## C15H14F3N3O3 in P-1
r2SCAN+rVV10 results
electrons per atom (filled shells, N 2p): 3.5
band centre from the valence band top (filled shells, N 2p): -4.63 eV
electrons per atom (filled shells, F 2p): 5.2
band centre from the valence band top (filled shells, F 2p): -6.45 eV

## Ba2Al3Si in Pmm2
r2SCAN meta-GGA results
electrons per atom (filled shells, Ba 5p): 6.0
band centre from the Fermi level (filled shells, Ba 5p): -13.72 eV
electrons per atom (filled shells, Al 3p): 2.6
band centre from the Fermi level (filled shells, Al 3p): -2.05 eV
electrons per atom (filled shells, Si 3p): 3.4
band centre from the Fermi level (filled shells, Si 3p): -2.35 eV

## C16H8O8Th in C2/c
r2SCAN+rVV10 results
electrons per atom (filled shells, Th 6d): 1.4
band centre from the valence band top (filled shells, Th 6d): -4.71 eV
electrons per atom (filled shells, Th 5f): 0.6
band centre from the valence band top (filled shells, Th 5f): -2.79 eV
electrons per atom (filled shells, H 1s): 0.7
band centre from the valence band top (filled shells, H 1s): -5.02 eV

## La2NiGaSe5 in Cmc21
r2SCAN meta-GGA results
electrons per atom (filled shells, La 5d): 1.8
electrons per atom (filled shells, La 4f): 0.2
band centre from the valence band top (filled shells, La 4f): -1.87 eV
electrons per atom (filled shells, Ni 3d): 8.7
band centre from the valence band top (filled shells, Ni 3d): -1.96 eV
electrons per atom (filled shells, Ga 4s): 1.1

## GdCoAl5 in P4/mmm
r2SCAN meta-GGA results
electrons per atom (filled shells, Gd 5d): 2.9
band centre from the Fermi level (filled shells, Gd 5d): -2.61 eV
electrons per atom (filled shells, Gd 4f): 7.0
band centre from the Fermi level (filled shells, Gd 4f): -4.71 eV
electrons per atom (filled shells, Co 3d): 8.1
band centre from the Fermi level (filled shells, Co 3d): -1.89 eV

## Y3Ag4Al4 in Immm
r2SCAN meta-GGA results
electrons per atom (filled shells, Y 4d): 2.1
band centre from the Fermi level (filled shells, Y 4d): -2.02 eV
electrons per atom (filled shells, Ag 4d): 9.7
band centre from the Fermi level (filled shells, Ag 4d): -5.34 eV
electrons per atom (filled shells, Al 3p): 2.5
band centre from the Fermi level (filled shells, Al 3p): -2.33 eV

## Tl2Hg2PaI6 in C2/m
r2SCAN+rVV10 results
electrons per atom (filled shells, Pa 5f): 1.8
band centre from the valence band top (filled shells, Pa 5f): -0.87 eV
electrons per atom (filled shells, I 5p): 5.2
band centre from the valence band top (filled shells, I 5p): -2.76 eV

## Y2CuSn6 in Cmmm
r2SCAN meta-GGA results
electrons per atom (filled shells, Sn 5p): 2.7
band centre from the Fermi level (filled shells, Sn 5p): -3.01 eV

## Y3Ru in Cmcm
r2SCAN meta-GGA results
electrons per atom (filled shells, Y 4d): 2.0
band centre from the Fermi level (filled shells, Y 4d): -1.60 eV
electrons per atom (filled shells, Ru 4d): 7.6
band centre from the Fermi level (filled shells, Ru 4d): -2.06 eV

## Ag2Zn3Ga3 in C2/m
r2SCAN meta-GGA results
electrons per atom (filled shells, Ag 4d): 9.8
band centre from the Fermi level (filled shells, Ag 4d): -5.64 eV
electrons per atom (filled shells, Zn 3d): 10
band centre from the Fermi level (filled shells, Zn 3d): -7.94 eV
electrons per atom (filled shells, Ga 4s): 1.4
band centre from the Fermi level (filled shells, Ga 4s): -6.53 eV

## BaLaMg4Pt2 in Amm2
r2SCAN meta-GGA results
electrons per atom (filled shells, Ba 5p): 6.0
band centre from the Fermi level (filled shells, Ba 5p): -13.64 eV
electrons per atom (filled shells, La 5d): 2.6
band centre from the Fermi level (filled shells, La 5d): -1.86 eV
electrons per atom (filled shells, La 4f): 0.2
band centre from the Fermi level (filled shells, La 4f): -1.52 eV

## AuRhSnSe3 in Cmcm
r2SCAN meta-GGA results
electrons per atom (filled shells, Au 5d): 9.6
band centre from the Fermi level (filled shells, Au 5d): -4.26 eV
electrons per atom (filled shells, Rh 4d): 8.0
band centre from the Fermi level (filled shells, Rh 4d): -2.70 eV
electrons per atom (filled shells, Sn 5s): 1.6
band centre from the Fermi level (filled shells, Sn 5s): -6.81 eV

## LaAgSi in P63/mmc
r2SCAN meta-GGA results
electrons per atom (filled shells, Si 3p): 3.3
band centre from the Fermi level (filled shells, Si 3p): -2.06 eV

## GdAg2Si2 in I4/mmm
r2SCAN meta-GGA results
electrons per atom (filled shells, Gd 5d): 2.2
band centre from the Fermi level (filled shells, Gd 5d): -2.85 eV
electrons per atom (filled shells, Gd 4f): 7.1
band centre from the Fermi level (filled shells, Gd 4f): -5.75 eV
electrons per atom (filled shells, Ag 4d): 9.7
band centre from the Fermi level (filled shells, Ag 4d): -5.79 eV

## Cr3FeAl2 in P4mm
r2SCAN meta-GGA results
electrons per atom (filled shells, Cr 3d): 5.2
band centre from the Fermi level (filled shells, Cr 3d): -2.42 eV
electrons per atom (filled shells, Fe 3d): 6.7
band centre from the Fermi level (filled shells, Fe 3d): -3.25 eV
electrons per atom (filled shells, Al 3p): 2.4
band centre from the Fermi level (filled shells, Al 3p): -3.79 eV

## KBiSnCl6 in P42nm
r2SCAN+rVV10 results
electrons per atom (filled shells, K 3p): 6.0
band centre from the valence band top (filled shells, K 3p): -12.40 eV
electrons per atom (filled shells, Bi 6s): 2.0
band centre from the valence band top (filled shells, Bi 6s): -9.84 eV
electrons per atom (filled shells, Bi 6p): 1.8
electrons per atom (filled shells, Sn 5s): 1.9

## Sc6SnSe3S2 in C2/m
r2SCAN meta-GGA results
electrons per atom (filled shells, Sc 3d): 1.9
band centre from the Fermi level (filled shells, Sc 3d): -3.08 eV
electrons per atom (filled shells, Sn 5s): 1.4
band centre from the Fermi level (filled shells, Sn 5s): -7.85 eV
electrons per atom (filled shells, Sn 5p): 3.3
band centre from the Fermi level (filled shells, Sn 5p): -2.17 eV

## Mn6O11F in C2
r2SCAN+U results
electrons per atom (filled shells, Mn 3d): 4.8
band centre from the Fermi level (filled shells, Mn 3d): -5.10 eV
electrons per atom (filled shells, O 2p): 4.9
band centre from the Fermi level (filled shells, O 2p): -4.21 eV
electrons per atom (filled shells, F 2p): 5.6
band centre from the Fermi level (filled shells, F 2p): -6.53 eV

## Ti3O5 in Cmc21
r2SCAN+U results
electrons per atom (filled shells, Ti 3d): 2.0
band centre from the valence band top (filled shells, Ti 3d): -4.47 eV
electrons per atom (filled shells, O 2p): 5.0
band centre from the valence band top (filled shells, O 2p): -5.35 eV

## LaYIr2B2N2 in P4mm
r2SCAN meta-GGA results
electrons per atom (filled shells, Ir 5d): 7.9
band centre from the Fermi level (filled shells, Ir 5d): -3.37 eV
electrons per atom (filled shells, B 2p): 2.2
band centre from the Fermi level (filled shells, B 2p): -4.94 eV
electrons per atom (filled shells, N 2p): 4.0
band centre from the Fermi level (filled shells, N 2p): -3.87 eV

## RbAgO in I4/mmm
r2SCAN meta-GGA results
electrons per atom (filled shells, Rb 4p): 6.0
band centre from the valence band top (filled shells, Rb 4p): -10.42 eV
electrons per atom (filled shells, Ag 4d): 9.7
band centre from the valence band top (filled shells, Ag 4d): -3.30 eV
electrons per atom (filled shells, O 2p): 5.2
band centre from the valence band top (filled shells, O 2p): -2.02 eV

## CsYCdS3 in Cmcm
r2SCAN+rVV10 results
electrons per atom (filled shells, Cs 5p): 6.0
band centre from the valence band top (filled shells, Cs 5p): -7.50 eV
electrons per atom (filled shells, Y 4d): 1.8
electrons per atom (filled shells, Cd 4d): 10
band centre from the valence band top (filled shells, Cd 4d): -7.70 eV
electrons per atom (filled shells, S 3p): 5.0

## K3BiNp2Se6 in C2/m
r2SCAN+rVV10 results
electrons per atom (filled shells, K 3p): 6.0
band centre from the valence band top (filled shells, K 3p): -14.31 eV
electrons per atom (filled shells, Bi 6s): 2.0
band centre from the valence band top (filled shells, Bi 6s): -10.92 eV
electrons per atom (filled shells, Bi 6p): 2.2
electrons per atom (filled shells, Np 6d): 1.9

## Hf2Pd4Cu3 in C2/m
r2SCAN meta-GGA results
electrons per atom (filled shells, Hf 5d): 3.0
band centre from the Fermi level (filled shells, Hf 5d): -2.98 eV
electrons per atom (filled shells, Pd 4d): 9.3
band centre from the Fermi level (filled shells, Pd 4d): -3.53 eV
electrons per atom (filled shells, Cu 3d): 9.7
band centre from the Fermi level (filled shells, Cu 3d): -2.94 eV